DFT results

LuZn2Hf2F15 (C222) by PBE0 → mean atomic volume 18 Å3/atom
MgCd2(PO4)2 (P-1) by DFT (r2SCAN) → E_f -2.3 eV atom⁻¹
Pb3SSe2 (P-3m1) by DFT (LDA) (remark: doubtful: the gap is so narrow that the bands may be inverted) → hole conductivity effective mass (directional harmonic mean) 0.111 m0
NaAl2S3I (Cm), constrained to the AgAl2S3I lattice by hybrid DFT (HSE06) → calculated band gap 3.2 eV
F-43m LuNiSb(110) on I-42d CuGaS2(110) by r2SCAN+rVV10 with HSE06 band edges → valence band step from CuGaS2 to LuNiSb 1.06 eV, conduction band step from CuGaS2 to LuNiSb -0.778 eV
NaSnP (P6_3mc) by HSE06 + SOC → intrinsic charge-carrier density (ni, 600 K) 4.7e+15 per cm³, intrinsic charge-carrier density (ni, 900 K) 2.4e+17 per cm³
Fr2ZrW3O12 (C2), Al on Zr's site by r2SCAN with HSE06 band edges (remark: further charges may be stable) → (-/2+) defect level above the top of the valence band 1.36 eV, (-/2+) defect level below the bottom of the conduction band 3.03 eV
ZnGa5 (P4/mmm) by DFT (r2SCAN) → ħω_p 10.75 eV, root-mean-square Fermi velocity 15.9 ×10⁵ m/s, electrical resistivity times electron MFP 7.14 ×10⁻¹⁶ Ω m², minimum plasma frequency 10.07 eV, maximum plasma frequency 11.07 eV, resistivity–mean free path product along the best axis 6.79 ×10⁻¹⁶ Ω m²